Simulation summary

r2SCAN+rVV10 predicts that HgBi₂ (P-3m1, #164) has a unit cell volume of 96.57 Å³, a number of formula units Z of 1 and a volume per atom of 32.19 Å³.

r2SCAN0 predicts that Rb₂LaBiS₄ (P2/m, #10) has a unit cell volume (8 atoms) of 236.6 Å³ and a volume per atom of 29.58 Å³.

MACE-MPA-0 (machine-learned potential) gives Si2GeSn (P3m1) a unit cell volume of 99.00 Å³ and a number of formula units Z of 1.

DFT-PBEsol gives InGa₄As₂Sb₃ (Imm2, #44) a unit cell volume of 544.1 Å³ and a number of formula units Z of 2.

DFT-PBE predicts that TmFe₂Co₄Al₆ (Immm, #71) has a unit cell volume of 354.6 Å³ and a number of formula units Z of 2.

N12 gives Nb₆CN₅ (Amm2, #38) a unit cell volume (Z = 2) of 269.3 Å³ and a volume per atom of 11.22 Å³.

DFT (r2SCAN) predicts that NaCuSe (Pnma, #62) has a unit cell volume of 298.0 Å³, a number of formula units Z of 4 and a volume per atom of 24.83 Å³.

DFT (r2SCAN) predicts that Zn₂Ga₅Al₅ (C2/m, #12) has a unit cell volume (24 atoms) of 413.3 Å³ and a volume per atom of 17.22 Å³.